First-principles data

SiO$_{2}$(100) (I-42d)/rhombohedral GeTe(11-20) junction
functional: r2SCAN+rVV10
minimum interfacial distance: 1.80 Å

tetragonal Sr$_{2}$TiO$_{4}$(001)/cubic MgAl$_{2}$O$_{4}$(100) junction
functional: r2SCAN+rVV10
minimum interfacial distance: 1.78 Å

Ho$_{4}$Ir$_{3}$ (space group R-3m)
functional: r2SCAN+D4
elastic shear modulus: 48 GPa
Young's modulus (Y): 128 GPa

Al$_{4}$CN$_{2}$O (space group I-42m), at 12 GPa
functional: hybrid DFT (HSE06)
calculated lowest direct bandgap: 3.643 eV

RuGe (space group P6/mmm), on the lattice of FeGe
functional: PBEsol+DMFT
largest local d moment surviving at long times in the paramagnet: 0.273 μ_B
largest instantaneous d-electron local moment: 1.480 μ_B
quasiparticle mass enhancement: 1.301

Al$_{2}$In$_{5}$P$_{7}$ (space group P1), silicon replacing indium (site 2 of 5), 1 out of 10
functional: DFT (r2SCAN)
remark: doubtful
substitution energy: 1.41 eV

BIr$_{4}$Mg$_{2}$Sc$_{2}$ (space group I4/mmm)
functional: SevenNet-0 (machine-learned potential)
E$_{form}$: -0.75 eV atom⁻¹

NiIr5Ga6 (space group P2/m)
functional: DFT (r2SCAN)
calculated band gap E$_{g}$: 0.00 eV